r2SCAN meta-GGA run on VPdAu (space group Imm2) finished: cell volume = 92.88 Å³, number of formula units Z = 2